We ran r2SCAN on Sc3AsTe2 [C2/c] and found that its Vzz at the As nucleus is -2.06 ×10²¹ V/m², its As-site field-gradient asymmetry parameter is 0.34, its As quadrupolar coupling constant CQ (absolute value) is 15.5 MHz and its maximum arsenic nuclear quadrupole resonance (NQR) frequency is 7.88 MHz.
When Sc8CTe4Se3 [R-3m] is calculated with r2SCAN, the Vzz at the C nucleus is 0.02 ×10²¹ V/m², the Vzz at the Se nucleus is -4.15 ×10²¹ V/m² and the Se-site field-gradient asymmetry parameter is 0.99.
When Co3PdSb12 [R-3] is calculated with r2SCAN, the Vzz at the Co nucleus is -1.82 ×10²¹ V/m², the Co-site field-gradient asymmetry parameter is 0.62, the Co quadrupolar coupling constant CQ (absolute value) is 18.5 MHz, the maximum cobalt nuclear quadrupole resonance (NQR) frequency is 3.80 MHz, the Vzz at the Pd nucleus is -1.98 ×10²¹ V/m² and the Pd-site field-gradient asymmetry parameter is 0.00.
We ran r2SCAN on HoNiB4 [I4/mmm] and found that its Vzz at the Ni nucleus is -3.45 ×10²¹ V/m², its Ni-site field-gradient asymmetry parameter is 0.76, its Ni quadrupolar coupling constant CQ (absolute value) is 13.5 MHz and its maximum nickel nuclear quadrupole resonance (NQR) frequency is 7.39 MHz.
We ran r²SCAN+rVV10 on BaRhSb [P2_13] and found that its Vzz at the Sb nucleus is 14.1 ×10²¹ V/m², its Sb-site field-gradient asymmetry parameter is 0.00, its Sb quadrupolar coupling constant CQ (absolute value) is 185 MHz and its maximum antimony nuclear quadrupole resonance (NQR) frequency is 55.6 MHz.
We ran r²SCAN+rVV10 on InHf2Te4 [P2/m] and found that its Vzz at the In nucleus is -3.00 ×10²¹ V/m², its In-site field-gradient asymmetry parameter is 0.24, its In quadrupolar coupling constant CQ (absolute value) is 56.0 MHz and its maximum indium nuclear quadrupole resonance (NQR) frequency is 9.29 MHz.
When Ca2PtZn3Ge4 [P-4m2] is calculated with r2SCAN, the Vzz at the Ca nucleus is 0.41 ×10²¹ V/m², the Ca-site field-gradient asymmetry parameter is 0.78, the Ca quadrupolar coupling constant CQ (absolute value) is 0.404 MHz and the maximum calcium nuclear quadrupole resonance (NQR) frequency is 0.081 MHz.
We ran r2SCAN on Ba4PdZn3 [Pmm2] and found that its Vzz at the Pd nucleus is -6.26 ×10²¹ V/m², its Pd-site field-gradient asymmetry parameter is 0.86, its Pd quadrupolar coupling constant CQ (absolute value) is 99.8 MHz and its maximum palladium nuclear quadrupole resonance (NQR) frequency is 27.0 MHz.
We ran r2SCAN on La5Zn2Bi [I4/mcm] and found that its Vzz at the Zn nucleus is -3.46 ×10²¹ V/m², its Zn quadrupolar coupling constant CQ (absolute value) is 10.2 MHz, its maximum zinc nuclear quadrupole resonance (NQR) frequency is 2.85 MHz, its Vzz at the Bi nucleus is -33.0 ×10²¹ V/m² and its Bi-site field-gradient asymmetry parameter is 0.00.
We ran r²SCAN+rVV10 on AgBrCl [Cm] and found that its Vzz at the Ag nucleus is -3.92 ×10²¹ V/m², its Ag-site field-gradient asymmetry parameter is 0.30, its Vzz at the Br nucleus is -31.7 ×10²¹ V/m², its Br-site field-gradient asymmetry parameter is 0.15, its Br quadrupolar coupling constant CQ (absolute value) is 236 MHz and its maximum bromine nuclear quadrupole resonance (NQR) frequency is 119 MHz.
We ran r²SCAN+rVV10 on KLiB2Br8 [R-3] and found that its Vzz at the K nucleus is 0.083 ×10²¹ V/m², its K-site field-gradient asymmetry parameter is 0.00, its K quadrupolar coupling constant CQ (absolute value) is 0.121 MHz, its maximum potassium nuclear quadrupole resonance (NQR) frequency is 0.060 MHz, its Vzz at the Li nucleus is -0.01 ×10²¹ V/m² and its Li-site field-gradient asymmetry parameter is 0.00.
When Sc10RuPd3 [P6_3/mmc] is calculated with r2SCAN, the Vzz at the Ru nucleus is 9.05 ×10²¹ V/m², the Ru-site field-gradient asymmetry parameter is 0.00, the Ru quadrupolar coupling constant CQ (absolute value) is 101 MHz, the maximum ruthenium nuclear quadrupole resonance (NQR) frequency is 30.2 MHz, the Vzz at the Pd nucleus is -6.91 ×10²¹ V/m² and the Pd-site field-gradient asymmetry parameter is 0.73.
We ran r2SCAN on Sc2Fe3Cu [P6_3/mmc] and found that its Vzz at the Sc nucleus is -1.45 ×10²¹ V/m², its Sc-site field-gradient asymmetry parameter is 0.00, its Sc quadrupolar coupling constant CQ (absolute value) is 7.70 MHz, its maximum scandium nuclear quadrupole resonance (NQR) frequency is 1.65 MHz, its Vzz at the Fe nucleus is -4.77 ×10²¹ V/m² and its Fe-site field-gradient asymmetry parameter is 0.34.
When Fr2ICl [R-3m] is calculated with r²SCAN+rVV10, the Vzz at the Cl nucleus is -0.45 ×10²¹ V/m², the Cl-site field-gradient asymmetry parameter is 0.00, the Cl quadrupolar coupling constant CQ (absolute value) is 0.889 MHz and the maximum chlorine nuclear quadrupole resonance (NQR) frequency is 0.445 MHz.
When Hf3PtN [Cmcm] is calculated with r2SCAN, the Vzz at the N nucleus is 0.57 ×10²¹ V/m², the N-site field-gradient asymmetry parameter is 0.78, the N quadrupolar coupling constant CQ (absolute value) is 0.284 MHz and the maximum nitrogen nuclear quadrupole resonance (NQR) frequency is 0.268 MHz.
We ran r²SCAN+rVV10 on CdZnTeSe [I2_12_12_1] and found that its Vzz at the Cd nucleus is 2.18 ×10²¹ V/m², its Cd-site field-gradient asymmetry parameter is 0.52, its Vzz at the Zn nucleus is 0.66 ×10²¹ V/m², its Zn-site field-gradient asymmetry parameter is 0.38, its Zn quadrupolar coupling constant CQ (absolute value) is 1.95 MHz and its maximum zinc nuclear quadrupole resonance (NQR) frequency is 0.569 MHz.